Calculated properties

We ran DFT-PBEsol on LiNbO3-type magnesium titanate [R3c] (-0.5% uniaxial deformation along [0001]) and found that its strain energy E_s is 0.216 meV per atom and its longitudinal stress in uniaxial tension (+) or compression (−) is -1.119 GPa.
When Sn3Si7 [I-4m2] (+3% uniaxial strain along [110]) is calculated with vdW-DF3-opt2, the strain energy E_s is 5.554 meV per atom and the longitudinal stress in uniaxial tension (+) or compression (−) is 2.529 GPa.
We ran EAM (force field) on Co2Pt2Ni [Imm2] (-0.75% (001) biaxial strain) and found that its strain energy E_s is 1.178 meV per atom and its average in-plane stress (tensile positive) is -2.016 GPa.
We ran PET-OMat-S (machine-learned potential) on Ga2BPAs2 [Imm2] (+3% (001) biaxial strain) and found that its strain energy E_s is 15.00 meV per atom and its average in-plane stress (tensile positive) is 3.997 GPa.